Simulation summary

When intermetallic HfNiZn5 in P4/mmm, #123 is calculated with MACE-MPA-0 (machine-learned potential), the volume of the conventional unit cell is 112.2 Å³ and the number of atoms in the cell is 7. We ran PET-OMAD-S (machine-learned potential) on In2Ga2STe5 in Cm, #8 and found that its conventional cell volume is 620.6 Å³ and its number of formula units Z is 2. When cubic perovskite KNbO3 is calculated with WC, the cell volume is 63.56 Å³ and the number of atoms in the cell is 5. When intermetallic MoW in Cmmm, #65 is calculated with DFT-PBE, the unit-cell volume is 63.77 Å³ and the number of formula units Z is 2. We ran DFT-HSE06 on Cs2Cu6S2TeSe in Cm (remark: doubtful: it relaxed to a cell whose proportions differ from the given one's by over 8%) and found that its unit cell volume is 751.3 Å³ and its number of formula units Z is 2. When hafnium boride (Hf3B) in Pmn21, #31 is calculated with DFT-r2SCAN, the volume of the conventional unit cell is 282.2 Å³, the number of formula units Z is 4 and the volume per atom is 17.64 Å³. We ran DFT-r2SCAN on Pa2CuAu3 in Fmmm and found that its conventional cell volume is 964.3 Å³ and its number of atoms in the cell is 48. We ran PET-OMat-S+D3(BJ) (machine-learned potential) on Cs2SnBr4I2 in I4/mmm, #139 and found that its unit cell volume is 702.5 Å³, its number of formula units Z is 2 and its volume per atom is 39.03 Å³. We ran DFT-r2SCAN on magnesium hafnium boride (MgHf3B8) in P6/mmm, #191 and found that its unit cell volume is 118.3 Å³ and its number of atoms in the cell is 12. When intermetallic Au2PdSn in R3m, #160 is calculated with DFT-PBEsol, the unit cell volume (hexagonal axes, Z = 3) is 234.4 Å³. When intermetallic Ba3Ga2Pb2 in Immm, #71 is calculated with DFT-r2SCAN, the cell volume is 506.1 Å³ and the number of formula units Z is 2. When MgRu4Si3 in Im-3m is calculated with DFT-r2SCAN, the volume of the conventional unit cell (Z = 2) is 202.4 Å³. We ran PET-OMat-S (machine-learned potential) on intermetallic SrZn2 in Cmmm, #65 and found that its unit-cell volume is 155.1 Å³ and its number of formula units Z is 2. When LaNiRh2 in R-3m is calculated with DFT-r2SCAN, the volume of the conventional unit cell (hexagonal axes) is 614.2 Å³ and the number of formula units Z is 9. When zinc-blende GaSb in F-43m is calculated with DFT-PBEsol, the cell volume V (8 atoms) is 228.3 Å³ and the volume per atom is 28.53 Å³. We ran DFT-PBE on tin oxide (SnO2) in P6222, #180 and found that its conventional cell volume (9 atoms) is 209.5 Å³. We ran DFT-r2SCAN on intermetallic Y8PtAg2 in C2/m, #12 and found that its unit-cell volume is 605.0 Å³ and its number of atoms in the cell is 22. When W3TeSe5 in Cm, #8 is calculated with r2SCAN+rVV10, the unit-cell volume (36 atoms) is 779.8 Å³. When bcc K is calculated with DFT-r2SCAN, the conventional cell volume is 152.8 Å³ and the number of atoms in the cell is 2. When In3Al4P4As3 in R3m, #160 is calculated with DFT-r2SCAN, the unit cell volume (hexagonal axes) is 996.0 Å³ and the number of atoms in the cell is 42. We ran HSE12s on Pt3PdCoNiGe6 in Pm and found that its cell volume V is 175.2 Å³ and its number of formula units Z is 1. We ran DFT-PBEsol on pyrite-type PtBi2 in Pa-3 and found that its conventional cell volume is 303.8 Å³, its number of atoms in the cell is 12 and its volume per atom is 25.32 Å³. When rubidium copper manganese fluoride (RbCuMnF6) in C2/m, #12 is calculated with r2SCAN+U, the unit cell volume is 552.2 Å³ and the number of atoms in the cell is 36. When BaMg4Y in P-6m2 is calculated with DFT-PBEsol, the volume of the unit cell is 342.1 Å³ and the number of formula units Z is 2. We ran r2SCAN+rVV10 on CuAu-type InGaAs2 and found that its volume of the unit cell is 100.9 Å³, its number of formula units Z is 1 and its volume per atom is 25.22 Å³. We ran MACE-MPA-0 (machine-learned potential) on strontium bismuth hafnium sulfide (SrBi2HfS6) in R3, #146 and found that its volume of the conventional unit cell (hexagonal axes) is 806.4 Å³, its number of formula units Z is 3 and its volume per atom is 26.88 Å³. We ran Stillinger-Weber (force field) on CdZn4Se4Te in Imm2, #44 and found that its unit-cell volume (20 atoms) is 496.3 Å³. We ran PET-MAD-S 1.6 (machine-learned potential) on BaCaHfZrO6 in Pmmm, #47 and found that its volume of the conventional unit cell is 142.0 Å³ and its number of formula units Z is 1. We ran DFT-HSE06 on intermetallic Ta6RuCo in Pm-3, #200 and found that its conventional cell volume (8 atoms) is 131.7 Å³ and its volume per atom is 16.46 Å³. When potassium strontium chromium oxide (K2SrCr2O8) in R-3m, #166 is calculated with DFT-HSE06, the cell volume (hexagonal axes) is 594.5 Å³ and the number of atoms in the cell is 39. When strontium zirconium titanium oxide (Sr2ZrTiO6) in I4/m, #87 is calculated with AM05+U, the volume of the unit cell is 259.6 Å³ and the number of formula units Z is 2. We ran PET-OMat-S (machine-learned potential) on intermetallic V2MoFe in Pmma, #51 and found that its volume of the unit cell (8 atoms) is 106.0 Å³ and its volume per atom is 13.25 Å³.